r2SCAN+rVV10 predicts that Nb4SiTe4 (Pbam) (remark: only rough, in a semimetal) has a ratio of the second-largest to the largest principal plasma energy of 0.35.